First-principles data

1. AgZrPO5 in C2/c: MACE-MPA-0 (machine-learned potential) unit-cell volume 447.8 Å³, number of formula units Z 4, volume per atom 13.99 Å³
2. BaCe2Se3 in P-3m1: DFT (PBEsol) unit-cell volume 167.3 Å³, number of formula units Z 1
3. Cu3InTe4 in I-42m: r2SCAN meta-GGA unit-cell volume 439.0 Å³, number of atoms in the cell 16
4. O3-LiMoO₂: r2SCAN meta-GGA conventional cell volume (hexagonal axes) 106.8 Å³, number of formula units Z 3, volume per atom 8.900 Å³
5. Y₂ScInN₄ in Cm: DFT-LDA cell volume V 205.1 Å³, number of formula units Z 2
6. Lu₃Ru₉Be₂B₄ in P6/mmm: r2SCAN meta-GGA volume of the unit cell (18 atoms) 238.5 Å³, volume per atom 13.25 Å³
7. TaCu2In in Fm-3m: r2SCAN meta-GGA unit cell volume (16 atoms) 244.1 Å³
8. SiTe in R3m: optB86b-vdW unit cell volume (hexagonal axes) 150.4 Å³, number of formula units Z 3, volume per atom 25.07 Å³
9. ordered Ga₀.₇Al₀.₃ in C2/m: MACE-MPA-0 (machine-learned potential) (remark: doubtful: it relaxed to a cell whose proportions differ from the given one's by over 8%) conventional cell volume (20 atoms) 355.9 Å³
10. Al2AsSb in R3m: DFT-LDA cell volume (hexagonal axes, 24 atoms) 606.9 Å³
11. Y₃InN₄ in R3̄m: PET-OMAD-S (machine-learned potential) conventional cell volume (hexagonal axes) 331.5 Å³, number of formula units Z 3, volume per atom 13.81 Å³
12. Al₂Ga₂P₂BiSb in Pmm2: HISS unit-cell volume (Z = 1) 197.2 Å³
13. In₃GaTeSe₃ in Pm: PBE+D3(BJ) unit cell volume 235.2 Å³, number of formula units Z 1
14. KZn₄(PO₄)₃ in Pccn: r2SCAN meta-GGA cell volume 1086 Å³, number of formula units Z 4
15. CaRh2Al2 in P4/mbm: r2SCAN meta-GGA volume of the conventional unit cell 161.4 Å³, number of formula units Z 2
16. bcc Fe in Im-3m: rVV10 cell volume 22.92 Å³, number of atoms in the cell 2
17. In₂AlNSb₂ in P3m1: HSE12s unit cell volume 153.7 Å³, number of atoms in the cell 6
18. CaNiO₃ in R3̄c: r2SCAN+U unit-cell volume (hexagonal axes, 30 atoms) 309.0 Å³
19. CsRbSnI6 in F-43m: PET-OMat-S (machine-learned potential) unit cell volume (36 atoms) 1718 Å³
20. PdRh₂Nb₄Te₁₂ in C2/m: r2SCAN+rVV10 conventional cell volume (Z = 2) 1013 Å³
21. TlCuFeSe2 in I-4m2: r2SCAN meta-GGA unit cell volume 222.1 Å³, number of formula units Z 2
22. MgTa2O6 in Imm2: r2SCAN meta-GGA volume of the unit cell 217.1 Å³, number of formula units Z 2
23. In2Al2As3Sb in Amm2: DFT-LDA cell volume 420.5 Å³, number of formula units Z 2
24. HfZr3Se8 in C222: r2SCAN meta-GGA conventional cell volume (24 atoms) 644.6 Å³
25. ordered Mg₀.₄Hg₀.₂Zn₀.₄Te in R3m: r2SCAN+D4 volume of the conventional unit cell (hexagonal axes, 30 atoms) 948.1 Å³
26. BaCaZnAs₂ in Cmc2₁: DFT (PBEsol) conventional cell volume (Z = 4) 515.9 Å³
27. CaH₂ in P4₂/mnm: MACE-MPA-0 (machine-learned potential) conventional cell volume (Z = 2) 92.74 Å³, volume per atom 15.46 Å³
28. WTiMoS6 in P3m1: r2SCAN+D3(BJ) unit cell volume 163.5 Å³, number of atoms in the cell 9
29. corundum-type In₂S₃: MACE-MPA-0 (machine-learned potential) conventional cell volume (hexagonal axes, Z = 6) 678.8 Å³, volume per atom 22.63 Å³
30. α-Ti₂O₃: HSE06 hybrid DFT cell volume (hexagonal axes) 309.3 Å³, number of atoms in the cell 30
31. TiZrSnSiO₈ in P1̄: DFT (PBE) volume of the unit cell 132.5 Å³, number of formula units Z 1
32. Sr3RhC3P2N in Pm: r2SCAN meta-GGA conventional cell volume 432.9 Å³, number of formula units Z 2